Ir2Fe3 (space group C2/m, no. 12) by r2SCAN meta-GGA => atomic volume 13.0 Å³/atom